Computed values

cubic Hf3ScN4 [Pm-3m] was studied in r²SCAN, where its conventional cell volume (8 atoms) equals 91.76 Å³.

Within GGA-PBE, tetragonal ZnLaSbS [P4/nmm] is found to have a conventional cell volume (8 atoms) of 205.4 Å³.

Within r²SCAN, orthorhombic ZnLi2SiS4 [Pna21] is found to have a conventional cell volume (32 atoms) of 621.4 Å³ and a volume per atom of 19.42 Å³.

Within HSE06+D3(BJ), monoclinic Sn2TaS2Se4 [Cm] is found to have a conventional cell volume (18 atoms) of 422.8 Å³.

Within GFN1-xTB (tight binding), CuPt-ordered AlInP2 [R3m] is found to have a conventional cell volume (hexagonal axes, 12 atoms) of 285.5 Å³.

cubic AuSr2Sb [Fm-3m] was studied in DFT-LDA, where its conventional cell volume (Z = 4) equals 447.7 Å³ and its volume per atom equals 27.98 Å³.

ScY [R-3m] was studied in PET-OMat-S (machine-learned potential), where its conventional cell volume (hexagonal axes) equals 170.0 Å³ and its number of atoms in the cell equals 6.

Within GGA-PBEsol, tetragonal Pd2NaSi2 [I4/mmm] is found to have a conventional cell volume (Z = 2) of 166.6 Å³ and a volume per atom of 16.66 Å³.

Within PET-MAD-S 1.6 (machine-learned potential), rhombohedral Zn4MgSe3Te2 [R3m] is found to have a conventional cell volume (hexagonal axes) of 774.3 Å³, a number of atoms in the cell of 30 and a volume per atom of 25.81 Å³.

Zr4Cu3 [I4/mmm] was studied in r²SCAN, where its conventional cell volume equals 254.6 Å³ and its number of atoms in the cell equals 14.

CdMn3Se2Te2 [R3m] was studied in GGA-PBEsol (remark: not the ground state), where its conventional cell volume (hexagonal axes, Z = 3) equals 677.3 Å³ and its volume per atom equals 28.22 Å³.

layered perovskite Nb2Sr2O7 [Cmc21] was studied in r2SCAN+rVV10, where its conventional cell volume (44 atoms) equals 602.4 Å³.

Within r2SCAN+D3(BJ)-ATM, HfZrGe2O8 [I-4m2] is found to have a conventional cell volume of 279.3 Å³ and a number of formula units Z of 2.

rhombohedral BiInAu4 [R3] was studied in GGA-PBEsol, where its conventional cell volume (hexagonal axes, Z = 3) equals 362.3 Å³.

Within GGA-PBEsol, tetragonal AlLaSe3 [I-4m2] is found to have a conventional cell volume (10 atoms) of 290.6 Å³.

Within PET-OMat-S (machine-learned potential), cubic AuRuP [F-43m] is found to have a conventional cell volume of 188.8 Å³ and a number of formula units Z of 4.